Calculated properties

## CuSeTeY (P21/c)
r2SCAN+rVV10 results
density: 6.55 g/cm³
energy above competing phases: 22 meV/atom
cohesive energy: 4.69 eV/atom

## Hf6N7Rb (P3m1)
r2SCAN meta-GGA results
density: 11.64 g/cm³
energy above competing phases: 24 meV/atom
cohesive energy: 6.92 eV/atom
states at Fermi level: 0.13 per eV per atom

## CdHg2Se4Zn (P-42m)
r2SCAN meta-GGA results
density: 6.75 g/cm³
energy above competing phases: 15 meV/atom
cohesive energy: 2.22 eV/atom

## Fe3Sn2 (R-3m)
DFT (PBEsol) results
density: 8.71 g/cm³
energy above competing phases: 19 meV/atom
states at Fermi level: 0.52 per eV per atom

## YRuGa3 (Pm-3m)
r2SCAN meta-GGA results
density: 7.63 g/cm³
energy above competing phases: 12 meV/atom
cohesive energy: 4.42 eV/atom
states at Fermi level: 0.33 per eV per atom

## amorphous Si0.62B0.38O0.962N0.565
r2SCAN+rVV10 results
remark: a learned potential made the glass
density: 2.321 g/cm³
Young's modulus: 93.8 GPa
mean coordination of the cations: 3.58
mean bond length: 1.592 Å
formation energy: -2.04 eV/atom

## CoGa4La2Ru3 (P-4m2)
r2SCAN meta-GGA results
density: 8.23 g/cm³

## Zr2Fe12P7 (P-6)
r2SCAN meta-GGA results
density: 7.21 g/cm³
cohesive energy: 4.89 eV/atom
states at Fermi level: 0.26 per eV per atom

## Ga2Ru2Th (Fddd)
r2SCAN meta-GGA results
density: 10.16 g/cm³
cohesive energy: 5.40 eV/atom
states at Fermi level: 0.307 per eV per atom

## B2HTeTi4W (I4/mcm)
r2SCAN meta-GGA results
density: 7.72 g/cm³
cohesive energy: 5.53 eV/atom
states at Fermi level: 0.278 per eV per atom

## BNi3O5 (Pbam)
r2SCAN+U results
density: 5.41 g/cm³
energy above competing phases: -28 meV/atom
states at Fermi level: 0.13 per eV per atom

## Ba2Pd4As3P (P-4m2)
r2SCAN meta-GGA results
density: 7.64 g/cm³

## amorphous Ge48Se23Te21S8
r2SCAN+rVV10 results
remark: a learned potential made the glass
density: 4.941 g/cm³
Young's modulus: 29.334 GPa
mean coordination: 2.973
mean bond length: 2.555 Å
formation energy: -0.060 eV/atom

## Cu5MoO4 (P-1)
r2SCAN meta-GGA results
density: 6.86 g/cm³
energy above competing phases: 115 meV/atom
cohesive energy: 4.52 eV/atom
states at Fermi level: 0.24 per eV per atom

## TaTi (Pmmm), 1 + 1 superlattice
r2SCAN meta-GGA results
density: 10.70 g/cm³
mean distance to the nearest neighbour: 2.724 Å
lattice constant a: 2.759 Å
lattice constant b: 4.725 Å
lattice constant c: 8.173 Å
mean distance from Ti to its 11 nearest neighbours: 2.942 Å

## Pt3W2 (I4/mmm)
DFT (PBEsol) results
density: 20.96 g/cm³
mean distance to the nearest neighbour: 2.718 Å
lattice constant a: 2.736 Å
lattice constant c: 20.17 Å
mean distance from the W site to its 12 nearest neighbours: 2.756 Å

## O6RhTaV (P42nm)
r2SCAN+U results
density: 7.42 g/cm³
energy above competing phases: 7 meV/atom

## CaMg3Te4 (R-3m)
r2SCAN+rVV10 results
density: 4.72 g/cm³
energy above competing phases: 39 meV/atom
cohesive energy: 3.42 eV/atom

## Be5TiN4 (Pmmn)
r2SCAN meta-GGA results
density: 3.43 g/cm³
cohesive energy: 5.48 eV/atom

## CoMgMo4O8 (F-43m)
r2SCAN+U results
density: 5.83 g/cm³
energy above competing phases: 5 meV/atom

## BNaO5U (Pbcm)
r2SCAN meta-GGA results
density: 5.49 g/cm³
experimental value: density 5.5 g/cm³ (orthorhombic, X-ray)

## amorphous 81Al2O3–9.5La2O3–9.5BaO (mol%)
r2SCAN+rVV10 results
remark: a learned potential made the glass
density: 3.730 g/cm³
Young's modulus: 128.056 GPa
mean coordination of the cations: 4.921
mean bond length: 1.996 Å
formation energy: -3.298 eV/atom

## F3Mn (R-3)
r2SCAN+U results
density: 3.48 g/cm³
energy above competing phases: 17 meV/atom
experimental value: F3Mn (triclinic, distorted rhombohedral, P-1): density 3.66 g/cm³ (powder, X-ray diffraction)

## Co4MnSbSn3Ti3 (P-43m)
r2SCAN meta-GGA results
density: 7.44 g/cm³
energy above competing phases: 111 meV/atom
cohesive energy: 4.33 eV/atom
states at Fermi level: 0.76 per eV per atom

## AuPSr (P63/mmc)
r2SCAN+rVV10 results
density: 7.67 g/cm³
energy above competing phases: -111 meV/atom
cohesive energy: 4.15 eV/atom
states at Fermi level: 0.05 per eV per atom

## Cu2MgO4 (Fd-3m)
r2SCAN meta-GGA results
density: 5.01 g/cm³
cohesive energy: 4.25 eV/atom

## AgAuInO4Sc (R3m)
r2SCAN+rVV10 results
density: 7.78 g/cm³
energy above competing phases: 29 meV/atom
cohesive energy: 5.02 eV/atom

## Li5O5Ta (C2/m)
r2SCAN+rVV10 results
density: 4.64 g/cm³
energy above competing phases: 7 meV/atom
cohesive energy: 5.32 eV/atom

## Ba2ClErO3 (P4/nmm), no spin
r2SCAN meta-GGA results
density: 6.19 g/cm³

## Ru7B3 (P63mc)
DFT-LDA results
density: 11.18 g/cm³
energy above competing phases: 83 meV/atom
states at Fermi level: 0.83 per eV per atom
experimental value: density 10.789 g/cm³ (X-ray)

## Ga2O7SiSr2 (P21)
r2SCAN meta-GGA results
density: 4.47 g/cm³
energy above competing phases: -28 meV/atom
cohesive energy: 5.64 eV/atom

## N5Nb2ScZn (Cmcm)
r2SCAN meta-GGA results
density: 6.15 g/cm³
energy above competing phases: 138 meV/atom
cohesive energy: 5.76 eV/atom